glassy Si0.41B0.14C0.31N0.14 (mass density 2.341 g cm⁻³) by r2SCAN with HSE06's shift (remark: a learned potential made the glass; this method failed a lab check: refractive index) => refractive index at 633 nm 2.823
amorphous Si55N28C12H5 at 2.424 g/cm³ by r2SCAN with HSE06's shift (remark: a learned potential made the glass; this method failed a lab check: refractive index) => refractive index at 633 nm 2.836
amorphous Sn76Mg18Ga6 oxide by r2SCAN with HSE06's shift (remark: a learned potential made the glass) => refractive index at 633 nm 2.007
glassy In0.41Zn0.31Ga0.28O1.345 by r2SCAN with HSE06's shift (remark: a learned potential made the glass) => refractive index at 633 nm 2.054